Computed values

NbCrNi14 (space group No. 123)
functional: DFT (PBEsol)
average DOS within approximately ±0.4 eV of the Fermi level: 1.486 states/eV per atom
spin polarization around the Fermi energy: -13.30 %
maximum spin magnetic moment on a single atom: 1.118 Bohr magnetons

Mg2SnO4 (space group No. 65)
functional: r²SCAN+rVV10
cell volume per atom: 11 Å^3/atom

BaLuFe4O7 (space group No. 4)
functional: r²SCAN+U and HSE06
maximum thickness-shear electromechanical coupling coefficient k²: 8.4 %
maximum e_31,f of a clamped film: 0.98 C/m2
maximum energy harvesting figure of merit: 6.6 GPa

CuInSnS4 thiospinel (space group No. 74)
functional: HSE06 + spin-orbit coupling
undoped thermopower at 900 K with ∇T along a: -352 μV/K
intrinsic Seebeck coefficient along the b axis at 900 K: -408 μV/K
Seebeck coefficient S_c of the undoped material at 900 K: -467 μV/K

Zr4PdSi (space group P4/mcc)
functional: r2SCAN meta-GGA
net magnetization: 0.0 μ_B/atom

Y2O2Te (space group No. 194)
functional: r²SCAN shifted to the HSE06 gap
computed onset energy in excess of the band gap E_g: 0.81 eV
direct absorption edge (α = 10 μm⁻¹): 3.53 eV
coefficient of direct absorption for 589 nm light: 0.58 per μm
maximum theoretical PV efficiency for a 0.5-micrometer-thick absorber (direct absorption only): 12.5 %

non-crystalline indium-oxygen (40 at.% In and 60 at.% O), nickel atom occupying an indium site, average over sites
functional: HSE06 hybrid DFT
remark: this method missed its lab check; a learned potential made the glass
vertical transition level (+1 → 0) relative to the valence band maximum: 2.03 eV
vertical transition level (-1 → 0) relative to the valence band maximum: 0.31 eV
E_CBM − ε_vert(-1→0): 1.81 eV

Sr3AlN3 (space group No. 176), temperature: 600 K
functional: r2SCAN meta-GGA
median mean free path of heat-carrying phonons: 22 nm
median group velocity v_g of the heat carriers: 2.9 km s⁻¹
median lifetime of heat-carrying phonons: 6.7 ps

ScTiSbO6 (space group No. 163), electrons in the conduction band
functional: HSE06 + spin-orbit coupling
Seebeck coefficient α for a doping density of 1e+18/cm³ at 900 K: -818 μV/K
Seebeck coefficient α for a doping density of 1e+19/cm³ at 900 K: -619 μV/K
Seebeck coefficient α for a doping density of 1e+20/cm³ at 900 K: -421 μV/K
Seebeck coefficient α for a doping density of 1e+21/cm³ at 900 K: -225 μV/K

C2/m As2Te3(001) on Cmcm DyCl3(001)
functional: r²SCAN+rVV10
work of separation per unit area: 0.177 J m-2
minimum distance across the interface d_min: 3.34 Å
interface dipole Δ: 0.0584 eV

WMn2P12 (space group No. 15)
functional: r2SCAN meta-GGA
binding energy per atom relative to free atoms (SOC included): 3.97 eV atom⁻¹

WPtAu (space group No. 129)
functional: r2SCAN meta-GGA
CIELAB lightness L*: 84
CIELAB a*: 2
CIELAB yellow-blue coordinate b*: 6
C* (CIELAB color): 6

Hg2Cd4S3Se3 (space group No. 156), P = 3 GPa
functional: HSE06 hybrid DFT
a-axis lattice constant: 4.196 Å
cell parameter along the c axis: 20.55 Å
ρ: 6.274 g/cm³
mean nearest-neighbour (NN) spacing: 2.547 Å
minimum distance from Se to its nearest neighbors: 2.595 Å
distance from selenium to the furthest atom in its first coordination sphere: 2.633 Å

Fm-3m Pd(100) on I-42d MgGeAs2(110)
functional: r²SCAN+rVV10
remark: this method failed a lab check: work of separation
work of separation per unit area: 3.10 J m-2

Ac2MnSnO6 (space group No. 12)
functional: HSE06 hybrid DFT
computed minimum direct band gap: 3.02 eV
computed band gap with SOC: 3.03 eV

CsNaFe4As4 (space group No. 123)
functional: r2SCAN meta-GGA
maximum magnetic moment on an individual atom: 2.84 Bohr magnetons
saturation magnetization: 0.00 T
magnitude of the spin polarisation of the Fermi-level density of states: 0.00 %
magnetic energy difference ΔE = E_other − E_FM (lowest-energy other order): -199 meV per magnetic atom

CdHg3ZnSe5 (space group No. 44), (010) facet, film thickness 8.5 Å
functional: HSE06 hybrid DFT
CBM depth below vacuum: 4.3 eV

W2Si (space group Fddd)
functional: r2SCAN meta-GGA
number of 5d electrons per tungsten atom in filled states: 5.1
tungsten 5d band centre (filled states only, Fermi level at zero): -3.18 eV
number of 3p electrons per silicon atom in filled states: 2.8
silicon 3p band centre (filled states only, Fermi level at zero): -5.49 eV

Nd4MnOSe6 (space group No. 186), temperature: 300 K
functional: r2SCAN meta-GGA
lattice thermal conductivity (k_L): 0.53 W/(m·K)
isotopically pure κ_ph: 0.54 W/(m·K)
lattice thermal conductivity at a crystallite size of 100 nm: 0.50 W/(m·K)
lattice component of thermal diffusivity: 0.32 mm²/s
volumetric heat capacity at constant volume: 1.66 MJ/(m³ K)
anharmonic linewidth/frequency (heat-capacity-weighted, %): 5.5

Rb2SiAs2 (space group Ibam), holes
functional: HSE06 + spin-orbit coupling
Seebeck coefficient α for a doping density of 1e+18/cm³ at 600 K: 611 μV/K
Seebeck coefficient α for a doping density of 1e+19/cm³ at 600 K: 414 μV/K
Seebeck coefficient α for a doping density of 1e+20/cm³ at 600 K: 226 μV/K
Seebeck coefficient α for a doping density of 1e+21/cm³ at 600 K: 80 μV/K

Ba3SrCa2Te6 (space group C2/m)
functional: r²SCAN+rVV10 and r²SCAN
Fröhlich polaron coupling constant for holes: 1.57
polaron binding energy E_p (holes): 33 meV
m* (hole polaron): 0.61 m_0
effective longitudinal optical phonon frequency: 21 meV

KBi4F13 (space group No. 82), fluorine interstitial
functional: r²SCAN with HSE06 band edges
acceptor ionization energy (−/0): 2.16 eV
transition level ε(−/0) measured down from the CBM: 4.45 eV

Ca2Ga1.286Al0.714O5 (space group No. 46), randomly mixed alloy
functional: HSE06 hybrid DFT
computed band gap with SOC: 4.51 eV
computed band gap bowing parameter: -0.14 eV

NiRh4Ir5 (space group No. 123)
functional: r2SCAN meta-GGA
optical reflectivity R at 450 nm: 77 %
optical reflectivity R at 550 nm: 79 %
optical reflectivity R at 633 nm: 78 %
optical reflectivity R at 650 nm: 79 %

Ca2Pd7GaP3 (space group No. 119)
functional: r2SCAN meta-GGA
unscreened plasma frequency: 3.53 eV
square root of the mean-square Fermi velocity: 4.36 ×10⁵ m/s
electrical resistivity times electron MFP: 18.4 ×10⁻¹⁶ Ω m²
lowest Drude plasma frequency: 1.76 eV
largest intraband plasma frequency: 4.14 eV
best-axis ρλ: 13.4 ×10⁻¹⁶ Ω m²

Ti3TaFe2NiIrAs4 (space group No. 25)
functional: r2SCAN meta-GGA
cell volume per atom: 15 Å^3/atom

vertical ZrNCl/phosphorene heterostructure of monolayers
functional: r²SCAN+rVV10 with HSE06 band edges
remark: this method failed a lab check: barrier for holes
E_v(bottom layer) - E_v(top layer): 2.03 eV

La5YSe6 (space group No. 12)
functional: r²SCAN+rVV10
imaginary part of the dielectric constant due to interband transitions at 0.5 eV: 14
imaginary part of the dielectric constant due to interband transitions at 0.75 eV: 5.3
imaginary part of the dielectric constant due to interband transitions at 1 eV: 2.8
imaginary part of the dielectric constant due to interband transitions at 1.25 eV: 2.2
imaginary part of the dielectric constant due to interband transitions at 1.5 eV: 2.3
imaginary part of the dielectric constant due to interband transitions at 2 eV: 2.4

AgIn3P2Se2 (space group No. 115), phosphorus vacancy
functional: r²SCAN+rVV10 with HSE06 band edges
remark: further charges may be stable
transition level ε(−/+) measured from the VBM: 0.65 eV
transition level ε(−/+) measured down from the CBM: 0.29 eV

GaN, slab cut parallel to the (110) plane, ~8 Å thick, outermost Ga replaced by In
functional: r2SCAN meta-GGA
E_vac − E_F: 3.9 eV

SrYF5 (space group No. 71)
functional: r2SCAN meta-GGA
E_form: -4.3 eV atom⁻¹

La3VO5(OH)3 (space group No. 11)
functional: r²SCAN+U
electron m* at 5° relative to the a–b plane normal: 4.1 m_0
effective electron mass at 5° to the a direction: 5.0 m_0
b-axis electron effective mass: 11 m_0